DFT results

[PBEsol+DMFT] hexagonal Zr2Co3Al [P6_3/mmc, no. 194]: electronic specific heat coefficient Cel/T = 13.524 mJ/(mol K²)
[PBEsol+DMFT] tetragonal MoRu2Si [P4/mmm, no. 123]: electronic specific heat coefficient Cel/T = 6.008 mJ/(mol K²)
[PBEsol+DMFT] tetragonal SrRhSi [P4/nmm, no. 129]: electronic specific heat coefficient Cel/T = 3.390 mJ/(mol K²)
[PBEsol+DMFT] Ni7Sb [Fm-3m]: electronic specific heat coefficient Cel/T = 88.88 mJ/(mol K²)
[PBEsol+DMFT] tetragonal Pd2Te [I4/mmm, no. 139]: electronic specific heat coefficient Cel/T = 3.228 mJ/(mol K²)
[PBEsol+DMFT] Ta2ZrMoC4 [Pmmm]: electronic specific heat coefficient Cel/T = 6.680 mJ/(mol K²)
[PBEsol+DMFT] Ir2Co3PtAl2 [Pmmm]: electronic specific heat coefficient Cel/T = 47.752 mJ/(mol K²)
[PBEsol+DMFT] orthorhombic ordered Ba0.5Sr0.5RuO3 [Imm2, no. 44]: electronic specific heat coefficient Cel/T = 35.195 mJ/(mol K²)
[PBEsol+DMFT] Cr2CN [P-6m2], 1 + 1 superlattice: electronic specific heat coefficient Cel/T = 6.532 mJ/(mol K²)
[PBEsol+DMFT] ZrCr6Ge6 [P6/mmm], -2.25% uniaxial strain along [0001]: electronic specific heat coefficient Cel/T = 36.22 mJ/(mol K²)
[PBEsol+DMFT] tetragonal TiFe2Zn [P4/mmm, no. 123]: electronic specific heat coefficient Cel/T = 44.12 mJ/(mol K²)
[PBEsol+DMFT] tetragonal Nb3ZnIn2 [P4/mmm, no. 123], pressurized to 6 GPa: electronic specific heat coefficient Cel/T = 6.858 mJ/(mol K²)